DFT results

With r²SCAN, we obtain for the (1 1 0) face of TiP₂S₆ (Fdd2) a surface energy σ of 0.16 J m-2.
With r²SCAN, we obtain for PtMgLiO₄ (Imma) a magnitude of the spin contribution to the platinum magnetic moment in the presence of SOC of 0.29 μB and a net μ_spin (SOC) of 0.93 μB per formula unit.
Calculations on the (2 0 1) face of Au₂NaSi (Pnma) with r²SCAN yield a surface energy σ of 0.59 J m-2.
With HSE06, we obtain for a copper vacancy (VCu) in MgCu₂SiSe₃S (Cm) a charge-state transition level (0/-) referenced to the VBM of 0.14 eV and a charge-state transition level (0/-) under the CBM of 2.08 eV.
With r2SCAN with HSE06 band edges, we obtain for a carbon substitutional on oxygen (CO) in WY₂O₆ (P2₁2₁2₁) (4a site at (0.18, 0.64, 0.82)) (remark: further charges may be stable) a luminescence band width at 300 K for capture of a hole by the defect with charge 0 of 0.69 eV.
Calculations on a configurationally random alloy of SrZr₀.₂₅Hf₀.₇₅O₃ (Pnma) with HSE06 yield a calculated E_gap with SO coupling of 5.73 eV and a calculated smallest direct band-gap energy Eg,dir of 5.78 eV.
With r²SCAN, we obtain for the (101) surface of Fe3Al4Si (C2/c) a surface energy σ of 0.87 J m-2.
With r2SCAN+rVV10 with HSE06 band edges, we obtain for the Fm3̄m GeTe(110)/R32 Ga₇Te₁₀(011̄2) heterointerface a valence band offset (GeTe relative to Ga₇Te₁₀) of 0.65 eV and a conduction band offset (GeTe relative to Ga₇Te₁₀) of -0.56 eV.